Calculated properties

Within r2SCAN+D3(BJ)-ATM, CaSiTeO₆ (space group P6̄c2, no. 188) is found to have a static dielectric constant κ of 8.6. Sr₂ScWO₆ (space group R3̄, no. 148) was studied in r2SCAN+U and HSE06, where its static dielectric constant κ equals 27.4. CaSc₂O₄ (space group Pnma, no. 62) was studied in DFT (r2SCAN), where its static dielectric constant κ equals 20.1. InS (space group Pnnm) (+1% biaxial strain in the (001) plane) was studied in DFT-PBEsol, where its static dielectric constant κ equals 18.5. Within r2SCAN and r2SCAN+rVV10, AuTeI (space group P21/c) is found to have a static dielectric constant κ of 15.3. Within r2SCAN and r2SCAN+rVV10, Ca₃LaAs₃ (space group P2₁3, no. 198) is found to have a static dielectric constant κ of 22.9. chalcopyrite BeSnN₂ was studied in DFT (r2SCAN), where its static dielectric constant κ equals 11.6. BaTaBiO6 (space group P312) was studied in DFT (r2SCAN), where its static dielectric constant κ equals 15.2. Sr2CdO3 (space group I4/mmm) (at 16 GPa) was studied in DFT (r2SCAN), where its static dielectric constant κ equals 16.2. clinopyroxene ZnSiO3 (space group C2/c) was studied in DFT (r2SCAN), where its static dielectric constant κ equals 8.2. Within DFT (r2SCAN), BaSr₅O₆ (space group C2/m, no. 12) is found to have a static dielectric constant κ of 21.0. ordered Ga₀.₈Al₀.₂N (space group I4̄, no. 82) was studied in DFT-PBEsol, where its static dielectric constant κ equals 10.0. Within DFT-PBEsol, Ba₈Si₃GeO₁₆ (space group Pm, no. 6) is found to have a static dielectric constant κ of 18.3. BaMn2(PO4)2 (space group R-3) was studied in r2SCAN+U and HSE06, where its static dielectric constant κ equals 10.5. Within r2SCAN+U and HSE06, CaMo2O4 (space group Pmmn) is found to have a static dielectric constant κ of 10.5. tetragonal perovskite PbVO₃ was studied in r2SCAN+U, with HSE06's ε∞, where its static dielectric constant κ equals 15.7.